First-principles data

r²SCAN predicts that CaLaInSn [F-43m] has a states at Fermi level with spin-orbit coupling of 0.57 per eV per atom.

r2SCAN+rVV10 gives BaZnBi3 [Pmn21] a states at Fermi level with spin-orbit coupling of 0.35 per eV per atom.

r²SCAN gives orthorhombic CaPtPb [Pnma, #62] a states at Fermi level with spin-orbit coupling of 0.47 per eV per atom.

r2SCAN+rVV10 gives KPu3Cl8 [Pm-3m] a states at Fermi level with spin-orbit coupling of 1.08 per eV per atom.